Within DFT-r2SCAN, AgNi2Sc2 [P4/mbm] is found to have an interband ε2 at 3 eV of 13 and an interband ε2 at 5 eV of 7.2. Within DFT-r2SCAN, CaIn6La [P4/mmm] is found to have an interband ε2 at 3 eV of 6.8 and an interband ε2 at 5 eV of 5.5. Within DFT-r2SCAN, Al4Li3Rh2 [P-3m1] is found to have an interband ε2 at 3 eV of 4.8 and an interband ε2 at 5 eV of 6.9. Within DFT-r2SCAN, La3Mg3PdIn2 [P-62m] is found to have an interband ε2 at 3 eV of 7.7 and an interband ε2 at 5 eV of 6.4. Within DFT-r2SCAN, Ca2Ga4IrPt3 [P-4m2] is found to have an interband ε2 at 0.5 eV of 69, an interband ε2 at 0.75 eV of 67, an interband ε2 at 1 eV of 37, an interband ε2 at 1.25 eV of 26, an interband ε2 at 1.5 eV of 26 and an interband ε2 at 2 eV of 20. Ni2GeP [Pnma] was studied in DFT-r2SCAN, where its interband ε2 at 3 eV equals 13 and its interband ε2 at 5 eV equals 11. Within DFT-r2SCAN, BaGe2Pd2 [I4/mmm] is found to have an interband ε2 at 3 eV of 5.3 and an interband ε2 at 5 eV of 7.2. Ca2GeOSr [P4/mmm] was studied in DFT-r2SCAN, where its interband ε2 at 0.5 eV equals 5.7, its interband ε2 at 0.75 eV equals 6.6, its interband ε2 at 1 eV equals 7.0, its interband ε2 at 1.25 eV equals 7.4, its interband ε2 at 1.5 eV equals 7.9 and its interband ε2 at 2 eV equals 8.7. Y2RuGa8 [P4/mmm] was studied in DFT-r2SCAN, where its interband ε2 at 3 eV equals 16 and its interband ε2 at 5 eV equals 6.8. Au2Pd2Zn [C2/m] was studied in DFT-r2SCAN, where its interband ε2 at 3 eV equals 9.7 and its interband ε2 at 5 eV equals 5.5. Pt3Al [Pm-3m] was studied in DFT-r2SCAN, where its interband ε2 at 3 eV equals 16 and its interband ε2 at 5 eV equals 7.0. AuCu2Pt5 [Pbam] was studied in DFT-r2SCAN, where its interband ε2 at 0.5 eV equals 152, its interband ε2 at 0.75 eV equals 93, its interband ε2 at 1 eV equals 54, its interband ε2 at 1.25 eV equals 35, its interband ε2 at 1.5 eV equals 28 and its interband ε2 at 2 eV equals 21. Within DFT-r2SCAN, AuSSc2 [Cmcm] is found to have an interband ε2 at 3 eV of 6.0 and an interband ε2 at 5 eV of 6.0. Within DFT-r2SCAN, ScHf2Ni4Ge4 [Immm] is found to have an interband ε2 at 0.5 eV of 28, an interband ε2 at 0.75 eV of 25, an interband ε2 at 1 eV of 22, an interband ε2 at 1.25 eV of 24, an interband ε2 at 1.5 eV of 22 and an interband ε2 at 2 eV of 19. Within DFT-r2SCAN, La2NiIr3Sb4 [P-4m2] is found to have an interband ε2 at 0.5 eV of 65, an interband ε2 at 0.75 eV of 32, an interband ε2 at 1 eV of 22, an interband ε2 at 1.25 eV of 20, an interband ε2 at 1.5 eV of 15 and an interband ε2 at 2 eV of 12. Within DFT-r2SCAN, Ag3GaSr4 [Pmm2] is found to have an interband ε2 at 3 eV of 5.4 and an interband ε2 at 5 eV of 3.0. Within DFT-r2SCAN, VCrZn4 [F-43m] is found to have an interband ε2 at 3 eV of 28 and an interband ε2 at 5 eV of 7.2. Within DFT-r2SCAN, CaHfCu2 [P4/mmm] is found to have an interband ε2 at 0.5 eV of 64, an interband ε2 at 0.75 eV of 28, an interband ε2 at 1 eV of 21, an interband ε2 at 1.25 eV of 14, an interband ε2 at 1.5 eV of 10 and an interband ε2 at 2 eV of 13. Within DFT-r2SCAN, MgIn12Sn3 [P4/mmm] is found to have an interband ε2 at 3 eV of 5.4 and an interband ε2 at 5 eV of 1.1. Within DFT-r2SCAN, Al2BaGe2Li2 [R-3m] is found to have an interband ε2 at 0.5 eV of 0.80, an interband ε2 at 0.75 eV of 5.2, an interband ε2 at 1 eV of 13, an interband ε2 at 1.25 eV of 12, an interband ε2 at 1.5 eV of 12 and an interband ε2 at 2 eV of 26. L12 MnPd3 was studied in DFT-r2SCAN, where its interband ε2 at 0.5 eV equals 110, its interband ε2 at 0.75 eV equals 68, its interband ε2 at 1 eV equals 40, its interband ε2 at 1.25 eV equals 28, its interband ε2 at 1.5 eV equals 26 and its interband ε2 at 2 eV equals 20. Within DFT-r2SCAN, FIrO2 [Cc] is found to have an interband ε2 at 3 eV of 5.3 and an interband ε2 at 5 eV of 4.1. TaNiPtCu [I-4m2] was studied in DFT-r2SCAN, where its interband ε2 at 0.5 eV equals 52, its interband ε2 at 0.75 eV equals 37, its interband ε2 at 1 eV equals 35, its interband ε2 at 1.25 eV equals 29, its interband ε2 at 1.5 eV equals 24 and its interband ε2 at 2 eV equals 27. Ga4La3Si6 [P-3m1] was studied in DFT-r2SCAN, where its interband ε2 at 0.5 eV equals 58, its interband ε2 at 0.75 eV equals 35, its interband ε2 at 1 eV equals 26, its interband ε2 at 1.25 eV equals 23, its interband ε2 at 1.5 eV equals 26 and its interband ε2 at 2 eV equals 18. Ga5Y2Zn [I4mm] was studied in DFT-r2SCAN, where its interband ε2 at 0.5 eV equals 60, its interband ε2 at 0.75 eV equals 54, its interband ε2 at 1 eV equals 32, its interband ε2 at 1.25 eV equals 47, its interband ε2 at 1.5 eV equals 53 and its interband ε2 at 2 eV equals 37. CaMg2Ag [Cmcm] was studied in DFT-r2SCAN, where its interband ε2 at 3 eV equals 3.3 and its interband ε2 at 5 eV equals 2.2. Ca2Ag3InGa4 [P-4m2] was studied in DFT-r2SCAN, where its interband ε2 at 3 eV equals 11 and its interband ε2 at 5 eV equals 4.5. Within DFT-r2SCAN, TiCoNiIn [F-43m] is found to have an interband ε2 at 0.5 eV of 11, an interband ε2 at 0.75 eV of 11, an interband ε2 at 1 eV of 17, an interband ε2 at 1.25 eV of 20, an interband ε2 at 1.5 eV of 25 and an interband ε2 at 2 eV of 22. Within DFT-r2SCAN, GaIn2Mg6 [C2/m] is found to have an interband ε2 at 3 eV of 4.7 and an interband ε2 at 5 eV of 1.0. Within DFT-r2SCAN, Ca2H6Pd [I4/mmm] is found to have an interband ε2 at 0.5 eV of 3.6, an interband ε2 at 0.75 eV of 3.4, an interband ε2 at 1 eV of 4.6, an interband ε2 at 1.25 eV of 4.4, an interband ε2 at 1.5 eV of 1.9 and an interband ε2 at 2 eV of 0.57. Within DFT-r2SCAN, GaNiS2 [R3m] is found to have an interband ε2 at 0.5 eV of 44, an interband ε2 at 0.75 eV of 11, an interband ε2 at 1 eV of 7.2, an interband ε2 at 1.25 eV of 2.7, an interband ε2 at 1.5 eV of 4.0 and an interband ε2 at 2 eV of 5.4. Co2TaTi3 [P4/mmm] was studied in DFT-r2SCAN, where its interband ε2 at 3 eV equals 23 and its interband ε2 at 5 eV equals 10.